Computed values

[DFT-r2SCAN] Zr2Cu [C2/m]: principal EFG component Vzz at the Cu site = 5.57 ×10²¹ V/m², ηQ(Cu) = 0.34, size of the Cu NMR quadrupolar coupling CQ = 29.6 MHz, highest zero-field quadrupole resonance frequency of the Cu nuclei = 15.1 MHz
[DFT-r2SCAN] Y4C2SbS [P-6m2]: principal EFG component Vzz at the S site = 1.62 ×10²¹ V/m², ηQ(S) = 0.00, size of the S NMR quadrupolar coupling CQ = 2.71 MHz, highest zero-field quadrupole resonance frequency of the S nuclei = 1.36 MHz
[DFT-r2SCAN] W-Mo compound W₅Mo [C2/m]: principal EFG component Vzz at the Mo site = -0.42 ×10²¹ V/m², ηQ(Mo) = 0.95, size of the Mo NMR quadrupolar coupling CQ = 0.221 MHz, highest zero-field quadrupole resonance frequency of the Mo nuclei = 0.059 MHz
[DFT-r2SCAN] ordered TiGa₁.₅Al₁.₅ [Pmmm]: principal EFG component Vzz at the Ti site = -0.82 ×10²¹ V/m², ηQ(Ti) = 0.89, size of the Ti NMR quadrupolar coupling CQ = 4.92 MHz, highest zero-field quadrupole resonance frequency of the Ti nuclei = 0.963 MHz
[DFT-r2SCAN] PdCu6Ag [P4/mmm]: principal EFG component Vzz at the Pd site = -0.04 ×10²¹ V/m², ηQ(Pd) = 0.00, size of the Pd NMR quadrupolar coupling CQ = 0.646 MHz, highest zero-field quadrupole resonance frequency of the Pd nuclei = 0.194 MHz
[r2SCAN+rVV10] As₂Se₂S [C2/m]: principal EFG component Vzz at the S site = 7.52 ×10²¹ V/m², ηQ(S) = 0.58, size of the S NMR quadrupolar coupling CQ = 12.6 MHz, highest zero-field quadrupole resonance frequency of the S nuclei = 6.66 MHz
[DFT-r2SCAN] Sr-Mg-Zn compound Sr₃MgZn₂ [P4/mmm]: principal EFG component Vzz at the Mg site = -0.22 ×10²¹ V/m², ηQ(Mg) = 0.00, size of the Mg NMR quadrupolar coupling CQ = 1.06 MHz, highest zero-field quadrupole resonance frequency of the Mg nuclei = 0.317 MHz, principal EFG component Vzz at the Zn site = 0.20 ×10²¹ V/m², ηQ(Zn) = 0.00
[DFT-r2SCAN] Y₄W₂Al₃C₃ (yttrium tungsten aluminum carbide) [C2/c]: principal EFG component Vzz at the W site = 16.3 ×10²¹ V/m², ηQ(W) = 0.71
[r2SCAN+rVV10] C₉H₉BrO₃ [P2₁]: principal EFG component Vzz at the Br site = 73.4 ×10²¹ V/m², ηQ(Br) = 0.05, size of the Br NMR quadrupolar coupling CQ = 548 MHz, highest zero-field quadrupole resonance frequency of the Br nuclei = 274 MHz
[DFT-r2SCAN] Au5InSb [P4/mmm]: principal EFG component Vzz at the In site = 0.56 ×10²¹ V/m², ηQ(In) = 0.00, size of the In NMR quadrupolar coupling CQ = 10.5 MHz, highest zero-field quadrupole resonance frequency of the In nuclei = 1.76 MHz, principal EFG component Vzz at the Sb site = 8.96 ×10²¹ V/m², ηQ(Sb) = 0.00
[DFT-r2SCAN] Ca2Rh2Sn3 [C2/m]: principal EFG component Vzz at the Ca site = -3.06 ×10²¹ V/m², ηQ(Ca) = 0.38, size of the Ca NMR quadrupolar coupling CQ = 3.02 MHz, highest zero-field quadrupole resonance frequency of the Ca nuclei = 0.637 MHz, principal EFG component Vzz at the Rh site = 3.04 ×10²¹ V/m², ηQ(Rh) = 0.61
[DFT-r2SCAN] RbAg2F7 [C2/c]: principal EFG component Vzz at the Rb site = 2.09 ×10²¹ V/m², ηQ(Rb) = 0.14, size of the Rb NMR quadrupolar coupling CQ = 6.74 MHz, highest zero-field quadrupole resonance frequency of the Rb nuclei = 3.38 MHz, principal EFG component Vzz at the Ag site = -25.1 ×10²¹ V/m², ηQ(Ag) = 0.03
[r2SCAN+U+rVV10] MgFe₂I₈ (magnesium iron iodide) [C2/m]: principal EFG component Vzz at the Mg site = 0.46 ×10²¹ V/m², ηQ(Mg) = 0.14, size of the Mg NMR quadrupolar coupling CQ = 2.19 MHz, highest zero-field quadrupole resonance frequency of the Mg nuclei = 0.656 MHz, principal EFG component Vzz at the Fe site = -3.37 ×10²¹ V/m², ηQ(Fe) = 0.62
[r2SCAN+rVV10] ordered Ca₃Sb₁.₅As₀.₅ [P2₁/c]: principal EFG component Vzz at the As site = 4.39 ×10²¹ V/m², ηQ(As) = 0.97, size of the As NMR quadrupolar coupling CQ = 33.0 MHz, highest zero-field quadrupole resonance frequency of the As nuclei = 18.9 MHz
[r2SCAN+U] β-BiFeO3 [Pnma]: principal EFG component Vzz at the Bi site = -14.1 ×10²¹ V/m², ηQ(Bi) = 0.10, size of the Bi NMR quadrupolar coupling CQ = 144 MHz, highest zero-field quadrupole resonance frequency of the Bi nuclei = 24.0 MHz, principal EFG component Vzz at the Fe site = 0.50 ×10²¹ V/m², ηQ(Fe) = 0.49
[DFT-r2SCAN] Ag-Zn-Al compound Ag₂Zn₂Al₃ [P2₁/c]: principal EFG component Vzz at the Ag site = 3.85 ×10²¹ V/m², ηQ(Ag) = 0.36, principal EFG component Vzz at the Zn site = 1.61 ×10²¹ V/m², ηQ(Zn) = 0.82, size of the Zn NMR quadrupolar coupling CQ = 4.75 MHz, highest zero-field quadrupole resonance frequency of the Zn nuclei = 1.29 MHz
[r2SCAN+rVV10] KBr₇ (potassium bromide) [Cmcm]: principal EFG component Vzz at the K site = -0.28 ×10²¹ V/m², ηQ(K) = 0.17, size of the K NMR quadrupolar coupling CQ = 0.406 MHz, highest zero-field quadrupole resonance frequency of the K nuclei = 0.204 MHz
[r2SCAN+U+rVV10] Mn₃VCl₈ (manganese vanadium chloride) [R3̄m]: principal EFG component Vzz at the Mn site = 0.81 ×10²¹ V/m², ηQ(Mn) = 0.14, size of the Mn NMR quadrupolar coupling CQ = 6.43 MHz, highest zero-field quadrupole resonance frequency of the Mn nuclei = 1.92 MHz, principal EFG component Vzz at the V site = -0.006 ×10²¹ V/m², ηQ(V) = 0.00
[DFT-r2SCAN] Y2SnGe2 [Cmmm]: principal EFG component Vzz at the Y site = 3.97 ×10²¹ V/m², ηQ(Y) = 0.33, principal EFG component Vzz at the Sn site = 15.9 ×10²¹ V/m², ηQ(Sn) = 0.47, principal EFG component Vzz at the Ge site = -11.1 ×10²¹ V/m², ηQ(Ge) = 0.93
[DFT-r2SCAN] Ca₃Co₂Cu₂P₄ (calcium cobalt copper phosphide) [P3̄m1]: principal EFG component Vzz at the Co site = -2.07 ×10²¹ V/m², ηQ(Co) = 0.01, size of the Co NMR quadrupolar coupling CQ = 21.0 MHz, highest zero-field quadrupole resonance frequency of the Co nuclei = 4.51 MHz, principal EFG component Vzz at the Cu site = 10.9 ×10²¹ V/m², ηQ(Cu) = 0.01
[DFT-r2SCAN] Sc-Mg-Zn compound ScMgZn [P6₃/mmc]: principal EFG component Vzz at the Sc site = -0.58 ×10²¹ V/m², ηQ(Sc) = 0.00, size of the Sc NMR quadrupolar coupling CQ = 3.11 MHz, highest zero-field quadrupole resonance frequency of the Sc nuclei = 0.665 MHz, principal EFG component Vzz at the Mg site = 0.06 ×10²¹ V/m², ηQ(Mg) = 0.00
[r2SCAN+rVV10] Na₂MnZr₂Te₆ (sodium manganese zirconium telluride) [C2/m]: principal EFG component Vzz at the Na site = 0.115 ×10²¹ V/m², ηQ(Na) = 0.71, size of the Na NMR quadrupolar coupling CQ = 0.289 MHz, highest zero-field quadrupole resonance frequency of the Na nuclei = 0.156 MHz, principal EFG component Vzz at the Mn site = -0.77 ×10²¹ V/m², ηQ(Mn) = 0.56
[r2SCAN+rVV10] Fr₂PoSe₂ [Cmc2₁]: principal EFG component Vzz at the Po site = -227 ×10²¹ V/m², ηQ(Po) = 0.10
[DFT-r2SCAN] YRhPt₂Si₂ (yttrium rhodium platinum silicide) [P3̄m1]: principal EFG component Vzz at the Y site = -1.69 ×10²¹ V/m², ηQ(Y) = 0.00, ηQ(Rh) = 0.00, principal EFG component Vzz at the Si site = 3.72 ×10²¹ V/m², ηQ(Si) = 0.00